Simulation summary

| Crystal | Symmetry | Theory | Hull distance [meV per atom] | Density [g/cm3] | Formation enthalpy with spin-orbit coupling [eV/atom] |
|---|---|---|---|---|---|
| Ba1 Cu2 F8 Pb1 | I422 | r2SCAN+U | 21 | 5.57 | -2.602 |